crystal & symmetry & case & functional & remark & result \\
\hline
hafnium trisulfide & #11 & +4.5% uniaxial strain parallel to [010] & r2SCAN+D3(BJ) & - & lowest optical phonon at the zone centre (negative if imaginary) 73.48 cm⁻¹ \\
ordered PtSe0.25S0.75 & #115 & - & r2SCAN & - & bulk over shear modulus 4.22; longitudinal sound speed 4.20 km/s; transverse sound speed 1.78 km/s; mean sound speed 2.01 km/s; Debye temperature 223 K; minimum lattice thermal conductivity 0.60 W/(m K) \\
BiSnIn6 & #123 & - & r2SCAN & - & states at Fermi level with spin-orbit coupling 0.45 per eV per atom \\
IrGe on InGaAs2(001) & - & - & r2SCAN & - & interface energy 0.920 J/m² \\
ordered Sc0.5In0.5N & #10 & - & DD-r2SCANH & - & theoretical band gap 2.69 eV \\
CdCu3O4 & #223 & - & r2SCAN+U & - & net moment 0.00 μB/atom \\
cubic dititanium carbide & - & - & the RPA on the bulk modulus (on r2SCAN's orbitals) & - & bulk modulus by the RPA 149 GPa \\
Sc4GaTeSe2 & P2/m & - & r2SCAN & - & shear modulus 42.7 GPa; Young's modulus 107 GPa; Poisson ratio 0.26; density 5.06 g/cm³; hydrostatic bulk modulus 73.9 GPa; universal anisotropy index 0.82 \\
AuPdLaSr & #38 & - & r2SCAN & - & nearest neighbours (Pd–Au) 2.98 Å; nearest neighbours (La–Pd) 3.14 Å; nearest neighbours (Sr–Pd) 3.15 Å \\
monoclinic HfO2 & P21/c & W on Hf's site next to a vacancy of Hf & r2SCAN & W_Hf–v_Hf(+2) can rearrange into a lower defect; the host may rearrange around W_Hf–v_Hf(+2); a lower state of W_Hf–v_Hf(+2) may be missing; W_Hf–v_Hf can rearrange into a lower defect; the host may rearrange around v_Hf(0) & binding energy (positive if they attract) (W_Hf(+2) + v_Hf(0) → W_Hf–v_Hf(+2)) -0.05 eV \\
Pu2FrCl7 & #65 & - & r2SCAN+U & - & volume 33.8 Å³/atom \\
InPd3Ca2 & #166 & - & r2SCAN & - & theoretical band gap 0.00 eV \\